Formula; Space group; Method; Electron DOS mass [m0]; Minimum directional electron effective mass [m0]; Effective electron mass mn* in the direction of largest mass [m0]; CB to CB+1 separation ΔE at the CBM k-point [eV]; Valence-band DOS effective mass [m0]; Hole effective mass in the lightest direction [m0]
radium zinc arsenide (RaZn2As2); I4/mmm, #139; r2SCAN+rVV10; 0.32; 0.18; 1.13; 0.94; 0.45; 0.15
CaCdGe2N4; I-4; r²SCAN; 0.20; 0.20; 0.21; 2.30; 6.76; 2.01